According to DFT-PBEsol, a neutral vacant silver site in AgPt2Se4 (P2/m) (28 atoms per supercell) (remark: doubtful: the moment doesn't fit the electron count, so bands are partly filled on this k-mesh) has a total magnetic moment per cell of 0.625 μB and a maximum local spin moment of 0.102 μB. At the RS-DDH level, a substitutional chromium impurity at the silver site in 3R-silver indium oxide (doped with 7.69% chromium) shows a total magnetic moment per cell of 5 μB. According to HISS, a substitutional vanadium impurity at the zirconium site (next to 4 S and 2 Te) in ordered Hf0.5Zr0.5S1.75Te0.25 (Pm) (substitution level 1/4) has a total magnetic moment per cell of 1.672 μB and a maximum local spin moment of 1.832 μB. At the DFT (r2SCAN) level, a substitutional copper impurity at the titanium site in baddeleyite titanium dioxide (substitution level 1/8) shows a total magnetic moment per cell of 1 μB and a maximum local spin moment of 0.490 μB. According to r2SCAN+rVV10, a substitutional bismuth impurity at the hafnium site (next to 6 Se) in a sheet of ordered Hf0.6Zr0.4S0.8Se1.2 (substitution level 1/6) (remark: doubtful: the moment doesn't fit the electron count, so bands are partly filled on this k-mesh) has a total magnetic moment per cell of 0.667 μB and a maximum local spin moment of 0.108 μB. At the r2SCAN+rVV10 level, a substitutional sulfur impurity at the chlorine site in RhKRb2Cl6 (P-3m1) (substitution level 1/18) shows a total magnetic moment per cell of 1 μB and a maximum local spin moment of 0.461 μB. According to r2SCAN+rVV10, the neutral copper self-interstitial in CoCuBaF6 (C2) (27 atoms per supercell) has a total magnetic moment per cell of 11 μB and a maximum local spin moment of 2.690 μB. At the DFT (LDA) level, P substituting for Te in HgZn3S3Te (P3m1) (1 in 4) (remark: doubtful: the moment doesn't fit the electron count, so bands are partly filled on this k-mesh) shows a total magnetic moment per cell of 0.545 μB and a maximum local spin moment of 0.054 μB. According to DFT (r2SCAN), a neutral Yb vacancy in Yb2RuH6 (Fm-3m) (36-atom cell) (remark: 4f levels left out; 4f moments left out) has a total magnetic moment per cell of 2 μB and a maximum local spin moment of 0.438 μB. According to DFT-PBEsol, a substitutional titanium impurity at the scandium site in AgScRb2F6 (R-3) (substitution level 1/4) has a total magnetic moment per cell of 0.926 μB and a maximum local spin moment of 0.698 μB. At the hybrid DFT (HSE06) level, Se substituting for P in GdNiP (P63/mmc) (1 in 12) shows a total magnetic moment per cell of 86.37 μB and a maximum local spin moment of 7.165 μB. According to OFR2, a neutral Al vacancy (site 3 of 3) in InAl3P3As (Pmm2) (32-atom cell) (remark: doubtful: the moment doesn't fit the electron count, so bands are partly filled on this k-mesh) has a total magnetic moment per cell of 1.666 μB and a maximum local spin moment of 0.268 μB. According to MS-PBEl, a substitutional chromium impurity at the ruthenium site in L12 Ru3Nb (substitution level 1/24) (remark: doubtful) has a total magnetic moment per cell of 2.152 μB. According to r2SCAN+D3(BJ), a substitutional nitrogen impurity at the oxygen site (site 6 of 8) in ordered Mg0.25Cd0.5Zn0.25O (Cm) (doped with 12.5% nitrogen) has a total magnetic moment per cell of 1 μB and a maximum local spin moment of 0.646 μB. According to DFT (r2SCAN), a substitutional platinum impurity at the cobalt site (site 6 of 7) in Co7Rh2Ir5 (P3m1) (doped with 14.3% platinum) (remark: doubtful) has a total magnetic moment per cell of 14.62 μB. At the DFT (r2SCAN) level, a substitutional copper impurity at the mercury site (site 2 of 2) in HgCdMgS3 (P3m1) (substitution level 1/6) (remark: doubtful: the moment doesn't fit the electron count, so bands are partly filled on this k-mesh) shows a total magnetic moment per cell of 0.556 μB and a maximum local spin moment of 0.227 μB. At the LAK level, a substitutional platinum impurity at the vanadium site in zircon-type yttrium orthovanadate (doped with 25% platinum) shows a total magnetic moment per cell of 1 μB and a maximum local spin moment of 0.465 μB. According to hybrid DFT (HSE06), a substitutional sulfur impurity at the nitrogen site (site 8 of 8) in ordered Sc0.625In0.375N (P4mm) (doped with 3.12% sulfur) (remark: doubtful) has a total magnetic moment per cell of 0.000 μB and a maximum local spin moment of 0.000 μB. At the SCAN+rVV10 level, a neutral vacant molybdenum site (next to 3 Se and 3 Te) in MoTaSe2Te2 (P3m1) (36 atoms per supercell) (remark: doubtful) shows a total magnetic moment per cell of 0.326 μB and a maximum local spin moment of 0.710 μB. According to r2SCAN+rVV10, a neutral Mo-on-Co antisite in Mo2CoNi (I4/mmm) (32-atom cell) (remark: doubtful) has a total magnetic moment per cell of 7.372 μB. At the r2SCAN+rVV10 level, a neutral Ni vacancy in RhCoNiAl (I-4m2) (32-atom cell) (remark: doubtful) shows a total magnetic moment per cell of 21.14 μB. According to DFT-PBEsol, a neutral vacant titanium site (site 3 of 3) in Ti3LiO6 (R3) (40 atoms per supercell) has a total magnetic moment per cell of 0.000 μB and a maximum local spin moment of 0.000 μB. According to DFT-PBEsol, a neutral vacant zinc site (site 1 of 3) in Al2Zn3O6 (R3m) (44 atoms per supercell) (remark: doubtful: the moment doesn't fit the electron count, so bands are partly filled on this k-mesh) has a total magnetic moment per cell of 1.75 μB and a maximum local spin moment of 0.368 μB. According to r2SCAN+D3(BJ)-ATM, Ti substituting for Bi in LuBiO3 (Pnma) (25% Ti) has a total magnetic moment per cell of 1 μB and a maximum local spin moment of 0.143 μB. According to LDA+U, a substitutional cadmium impurity at the titanium site in lithium niobate-type magnesium titanate (substitution level 1/8) has a total magnetic moment per cell of 2 μB and a maximum local spin moment of 0.280 μB. At the DFT (LDA) level, a substitutional phosphorus impurity at the selenium site (site 2 of 2) in CrV2S4Se2 (P3m1) (substitution level 1/8) (remark: doubtful: the moment doesn't fit the electron count, so bands are partly filled on this k-mesh) shows a total magnetic moment per cell of 7.207 μB and a maximum local spin moment of 0.818 μB. At the AM05 level, a substitutional hafnium impurity at the lanthanum site (site 2 of 2) in ZrLa2CaO6 (R3) (substitution level 1/6) shows a total magnetic moment per cell of 1 μB and a maximum local spin moment of 0.161 μB. At the DFT (r2SCAN) level, a substitutional cadmium impurity at the manganese site in MnLi2Br5 (Cm) (substitution level 1/4) shows a total magnetic moment per cell of 3 μB and a maximum local spin moment of 3.884 μB. At the hybrid DFT (HSE06) level, a neutral Al vacancy (15-fold site) in Fe5Al3B2 (P4/mbm) (40-atom cell) (remark: doubtful) shows a total magnetic moment per cell of 43.46 μB. At the DFT (LDA) level, K substituting for Rb in RbMgCrF6 (P312) (25% K) shows a total magnetic moment per cell of 12 μB and a maximum local spin moment of 2.969 μB. At the optB88-vdW level, a substitutional fluorine impurity at the oxygen site (next to 1 Fe) in FeNaK2O3 (Cmme) (substitution level 1/12) shows a total magnetic moment per cell of 1 μB and a maximum local spin moment of 3.663 μB. At the r2SCAN+rVV10 level, a substitutional titanium impurity at the indium site in In2GeSiO7 (Cm) (substitution level 1/6) shows a total magnetic moment per cell of 0.926 μB and a maximum local spin moment of 0.641 μB.